La₂Cu₃Ga₅ [P-4m2] by DFT-r2SCAN -> ρλ along the worst axis 28.2 ×10⁻¹⁶ Ω m²